formula & space group & functional & remark & result \\
\hline
tetragonal Mg3 N4 Si1 Sr1 & I4₁/a & PBEsol & - & volume of the conventional unit cell 1794 Å³; number of atoms in the cell 144 \\
orthorhombic Co2 Cu1 Mg2 O5 & Amm2 & PBEsol & doubtful: it relaxed to a cell whose proportions differ from the given one's by over 8% & volume of the conventional unit cell (Z = 2) 196.3 Å³ \\